First-principles data

Compound	Space group	System	Theory	Remark	Result
Ca2Rh3Pt	No. 166	pressurized to 2.5 GPa	PBEsol+DMFT	-	largest lasting moment of a d shell in the paramagnet 0.111 μB; largest instantaneous moment of a d shell 1.164 μB; mass enhancement of the quasiparticles 1.206
Ti2BiSb3	No. 42	-	PBEsol+DMFT	-	largest lasting moment of a d shell in the paramagnet 0.099 μB; largest instantaneous moment of a d shell 1.652 μB; mass enhancement of the quasiparticles 1.146
RuMn3Ag2	Pm	-	PBEsol+DMFT	-	largest lasting moment of a d shell in the paramagnet 3.610 μB; largest instantaneous moment of a d shell 3.752 μB
HfWTi2O8	No. 65	-	PBEsol+DMFT	-	largest lasting moment of a d shell in the paramagnet 0.092 μB; largest instantaneous moment of a d shell 1.149 μB; mass enhancement of the quasiparticles 1.042
Pt5NiCu6(001)	No. 71	11.4 Å thick film	PBEsol+DMFT	-	largest lasting moment of a d shell in the paramagnet 0.651 μB; largest instantaneous moment of a d shell 1.031 μB
CoAg7	Fm-3m	-	PBEsol+DMFT	not the ground state	largest lasting moment of a d shell in the paramagnet 1.890 μB; largest instantaneous moment of a d shell 1.964 μB
ordered MoIn0.5Ga0.5O4	No. 44	-	PBEsol+DMFT	-	largest lasting moment of a d shell in the paramagnet 1.381 μB; largest instantaneous moment of a d shell 1.966 μB
ZnFePO5	No. 2	As-for-P substitution, on 1 of 4 sublattice sites	PBEsol+DMFT	-	largest lasting moment of a d shell in the paramagnet 4.691 μB; largest instantaneous moment of a d shell 4.719 μB
ordered Mo0.25W0.75S0.25Se1.75	No. 156	-	PBEsol+DMFT	-	largest lasting moment of a d shell in the paramagnet 0.062 μB; largest instantaneous moment of a d shell 1.752 μB
Ti3TaN	Pm-3m	-	PBEsol+DMFT	-	largest lasting moment of a d shell in the paramagnet 0.071 μB; largest instantaneous moment of a d shell 1.563 μB; mass enhancement of the quasiparticles 1.127
TiRhCuSn	No. 216	-	PBEsol+DMFT	-	largest lasting moment of a d shell in the paramagnet 0.099 μB; largest instantaneous moment of a d shell 1.615 μB; mass enhancement of the quasiparticles 1.150
chromium(III) hydride	No. 221	-	PBEsol+DMFT	-	largest lasting moment of a d shell in the paramagnet 1.906 μB; largest instantaneous moment of a d shell 2.596 μB
MnFe6Al5	No. 65	-	PBEsol+DMFT	-	largest lasting moment of a d shell in the paramagnet 2.327 μB; largest instantaneous moment of a d shell 2.799 μB
C54 TiGe2	Fddd	-	PBEsol+DMFT	-	largest lasting moment of a d shell in the paramagnet 0.059 μB; largest instantaneous moment of a d shell 1.637 μB; mass enhancement of the quasiparticles 1.112
Y3CoAlS7	No. 173	-	PBEsol+DMFT	-	largest lasting moment of a d shell in the paramagnet 0.852 μB; largest instantaneous moment of a d shell 1.493 μB; mass enhancement of the quasiparticles 2.096
FePdP	P4/nmm	-	PBEsol+DMFT	-	largest lasting moment of a d shell in the paramagnet 0.573 μB; largest instantaneous moment of a d shell 1.759 μB; mass enhancement of the quasiparticles 1.575
Zr4RuCu	No. 65	-	PBEsol+DMFT	-	largest lasting moment of a d shell in the paramagnet 0.100 μB; largest instantaneous moment of a d shell 1.475 μB; mass enhancement of the quasiparticles 1.027
Fe3Te4	No. 148	Cl-for-Te substitution (3-fold site), on 1 of 16 sublattice sites	PBEsol+DMFT	-	largest lasting moment of a d shell in the paramagnet 2.095 μB; largest instantaneous moment of a d shell 2.530 μB
NiPd4Se	No. 12	-	PBEsol+DMFT	-	largest lasting moment of a d shell in the paramagnet 0.719 μB; largest instantaneous moment of a d shell 1.054 μB
CrPd9Au2	No. 123	-	PBEsol+DMFT	-	largest lasting moment of a d shell in the paramagnet 4.264 μB; largest instantaneous moment of a d shell 4.363 μB
SrPdSb3	No. 107	-	PBEsol+DMFT	-	largest lasting moment of a d shell in the paramagnet 0.028 μB; largest instantaneous moment of a d shell 0.660 μB; mass enhancement of the quasiparticles 1.007
IrRh	No. 166	-	PBEsol+DMFT	-	largest lasting moment of a d shell in the paramagnet 0.106 μB; largest instantaneous moment of a d shell 1.292 μB; mass enhancement of the quasiparticles 1.100
VPt4Si5	No. 156	-	PBEsol+DMFT	-	largest lasting moment of a d shell in the paramagnet 0.463 μB; largest instantaneous moment of a d shell 1.955 μB; mass enhancement of the quasiparticles 1.201
WVN	No. 156	-	PBEsol+DMFT	-	largest lasting moment of a d shell in the paramagnet 0.258 μB; largest instantaneous moment of a d shell 1.819 μB; mass enhancement of the quasiparticles 1.235
B2 CoGa	No. 221	-	PBEsol+DMFT	-	largest lasting moment of a d shell in the paramagnet 0.204 μB; largest instantaneous moment of a d shell 1.371 μB; mass enhancement of the quasiparticles 1.484
Co2CuAl4	No. 12	-	PBEsol+DMFT	-	largest lasting moment of a d shell in the paramagnet 0.332 μB; largest instantaneous moment of a d shell 1.392 μB; mass enhancement of the quasiparticles 1.508
Tl2VCl5Br	I4mm	-	PBEsol+DMFT	-	largest lasting moment of a d shell in the paramagnet 1.079 μB; largest instantaneous moment of a d shell 1.694 μB
CrTiSiN(11-20)	No. 160	5.8 Å thick film	PBEsol+DMFT	-	largest lasting moment of a d shell in the paramagnet 3.780 μB; largest instantaneous moment of a d shell 3.965 μB
NbZn2Al	No. 123	-	PBEsol+DMFT	-	largest lasting moment of a d shell in the paramagnet 0.018 μB; largest instantaneous moment of a d shell 1.718 μB; mass enhancement of the quasiparticles 1.083
VSi4C5	No. 160	-	PBEsol+DMFT	-	largest lasting moment of a d shell in the paramagnet 0.257 μB; largest instantaneous moment of a d shell 1.685 μB; mass enhancement of the quasiparticles 1.204
W2Mn3CoGa2	No. 107	-	PBEsol+DMFT	-	largest lasting moment of a d shell in the paramagnet 0.275 μB; largest instantaneous moment of a d shell 1.924 μB; mass enhancement of the quasiparticles 1.410
CaWMnP2	No. 119	under uniaxial strain of +1% in the [100] direction	PBEsol+DMFT	-	largest lasting moment of a d shell in the paramagnet 2.216 μB; largest instantaneous moment of a d shell 2.707 μB